With r2SCAN meta-GGA, we obtain for Ti2IrTl (I4/mmm) a volume of the unit cell of 287.7 Å³, a number of formula units Z of 4 and a volume per atom of 17.98 Å³.
With r2SCAN meta-GGA, we obtain for spinel MgV2O4 (Fd-3m) (remark: not the ground state) a volume of the unit cell (Z = 8) of 592.2 Å³ and a volume per atom of 10.57 Å³.
Calculations on Sn2Pb3Ge5 (R3m, rhombohedral) with PET-OMAD-S (machine-learned potential) yield a volume of the unit cell (hexagonal axes) of 912.5 Å³ and a number of atoms in the cell of 30.
Calculations on Sc2ZrPdPt2 (C2/c, monoclinic) with DFT (PBEsol) yield a volume of the unit cell (Z = 4) of 440.0 Å³.
Calculations on Hg5SeTe4 (I-4, tetragonal) with Stillinger-Weber (force field) yield a volume of the unit cell of 650.4 Å³ and a number of atoms in the cell of 20.
Calculations on NbMoRuIr5 (Pmm2) with PET-OMAD-S (machine-learned potential) yield a volume of the unit cell (Z = 1) of 114.8 Å³.
With PET-MAD-S 1.6 (machine-learned potential), we obtain for Hf2ZrTi2N5 (I4/mmm) a volume of the unit cell of 221.0 Å³ and a number of formula units Z of 2.
With r2SCAN meta-GGA, we obtain for SrMg2PtAu (I4mm, tetragonal) a volume of the unit cell of 225.9 Å³ and a number of formula units Z of 2.
Calculations on Mo4STe7 (Cm) with optB88-vdW yield a volume of the unit cell of 628.7 Å³ and a number of atoms in the cell of 24.
Calculations on RbAgSiBr6 (P312, trigonal) with DFT (PBEsol) yield a volume of the unit cell of 304.1 Å³, a number of atoms in the cell of 9 and a volume per atom of 33.79 Å³.
With HSE12s, we obtain for Cs2TaBrCl3I2 (Fmm2, orthorhombic) a volume of the unit cell (Z = 4) of 1376 Å³.
With DFT (PBEsol), we obtain for Cd3Se2Te (I4/mmm) a volume of the unit cell of 288.1 Å³ and a number of formula units Z of 2.
With RPBE, we obtain for KYS2 (R-3m, rhombohedral) a volume of the unit cell (hexagonal axes) of 327.7 Å³ and a number of formula units Z of 3.
With PET-OMat-S (machine-learned potential), we obtain for SrNiCuAl (R3m) a volume of the unit cell (hexagonal axes, 12 atoms) of 247.4 Å³ and a volume per atom of 20.62 Å³.
With DFT (PBEsol), we obtain for MoRu (P-3m1, trigonal) a volume of the unit cell of 115.6 Å³ and a number of atoms in the cell of 8.
With r2SCAN+rVV10, we obtain for La2Pd2S5 (P42/m, tetragonal) a volume of the unit cell of 396.4 Å³ and a number of atoms in the cell of 18.